Cu2MnGaTe4 [I-42m] by r2SCAN+rVV10 => bulk modulus 54 GPa
BeZnSn2As4 [I-4] by r²SCAN (remark: without LO-TO splitting) => highest zone-center phonon 497 cm⁻¹
Cs2Ni3S4 [P63/mmc], P on S's site, site 4e at 0 0 0.15, in the growth that favours it most by r2SCAN+rVV10 with HSE06 band edges => formation energy with Fermi level at valence band top (charge +1) 0.74 eV, formation energy with Fermi level at valence band top (charge 0) 1.35 eV, formation energy with Fermi level at valence band top (charge -1) 2.72 eV
PtZnPb2O6 [R3] by PET-OMat-S (machine-learned potential) => volume 13.5 Å³ per atom
Sn6Cd2TeSe7 [I4/mmm] by r²SCAN => density 6.253 g/cm³, mean distance to the nearest neighbour 2.950 Å, lattice constant a 5.981 Å, lattice constant c 24.02 Å, mean distance from the Cd site to its 6 nearest neighbours 2.975 Å
KLiHgAs [R3m] by r²SCAN => density of states within about 0.2 eV of the Fermi level 0.620 states/eV per atom, mean Fermi velocity 2.970 10⁵ m/s
La2Ag3AuSn4 [P-4m2] by r²SCAN => interband ε2 (0.5 eV) 53, interband ε2 (0.75 eV) 27, interband ε2 (1 eV) 24, interband ε2 (1.25 eV) 24, interband ε2 (1.5 eV) 23, interband ε2 (2 eV) 19
La3PtO7 [Cmcm] by r²SCAN (remark: without LO-TO splitting) => highest zone-center phonon 598 cm⁻¹
HfAu2Mg [P4/mmm] by SevenNet-l3i5 (machine-learned potential) => lowest optical phonon at the zone centre (negative if imaginary) 57.67 cm⁻¹
Ca3IrN3 [Cmcm], temp. 600 K by r²SCAN => lattice thermal conductivity (a) 2.6 W/(m K), lattice thermal conductivity (b) 2.6 W/(m K), lattice thermal conductivity (c) 3.5 W/(m K)
Sc4NiZn2Ga [R-3m] by r²SCAN => reflectance (450 nm) 45 %, reflectance (550 nm) 45 %, reflectance (633 nm) 46 %, reflectance (650 nm) 46 %
In2Te2S [C2/m], hole transport by HSE06 + spin-orbit coupling => Seebeck coefficient at 900 K (doping 1e+18 per cm³) 638 μV/K, Seebeck coefficient at 900 K (doping 1e+19 per cm³) 440 μV/K, Seebeck coefficient at 900 K (doping 1e+20 per cm³) 249 μV/K, Seebeck coefficient at 900 K (doping 1e+21 per cm³) 96 μV/K
GeNb2Te4 [P2_1/c], substitutional Br impurity at the Te site, 4e site (0.37, 0.74, 0.12) by r2SCAN+rVV10 with HSE06 band edges => unpaired electrons (charge +1) 0.00, unpaired electrons (charge 0) 1
Sc3Cu4Zn2 [C2/m] by r²SCAN => resistivity times mean free path along worst axis 21.0 ×10⁻¹⁶ Ω m²
cubic Y2O3, Zr–vacancy complex (Zr_Y–V_Y) by HSE => binding energy (positive if they attract) (Fermi level at mid-gap) 1.07 eV, binding energy (positive if they attract) (Fermi level at the conduction band's bottom) 0.19 eV, binding energy (positive if they attract) (between neutral defects) 3.61 eV
Y2ScPd9 [P4/mmm] by r²SCAN => formation energy -0.87 eV per atom